HSE06 run on Pb2SnSSeTe in Amm2, No. 38 finished: unit-cell volume (Z = 4) = 719.4 Å³
r²SCAN+U run on Fe2LiKSi4O12 in C2/m, No. 12 finished: conventional cell volume = 467.2 Å³, number of atoms in the cell = 40